Computed values

With r2SCAN, we obtain for hcp cadmium (space group P63/mmc, No. 194) a unit cell volume of 44.04 Å³, a number of atoms in the cell of 2 and a volume per atom of 22.02 Å³.

With PET-MAD-S 1.6 (machine-learned potential), we obtain for orthorhombic HfPtGe (space group Pnma, No. 62) a cell volume (12 atoms) of 201.5 Å³.

Calculations on Ru2PtNiAl4 (space group P4mm) with PBEsol yield a conventional cell volume (8 atoms) of 104.8 Å³.

With rVV10, we obtain for monoclinic IrSnS4 (space group P2/m, No. 10) a unit-cell volume of 121.2 Å³, a number of formula units Z of 1 and a volume per atom of 20.21 Å³.